With MACE-MPA-0 (machine-learned potential), we obtain for GaNbO4 in P21/c a unit-cell volume (Z = 2) of 123.8 Å³ and a volume per atom of 10.32 Å³.

Calculations on FeHf8Te6 in Pmmn with DFT-r2SCAN yield a unit-cell volume of 750.6 Å³ and a number of formula units Z of 2.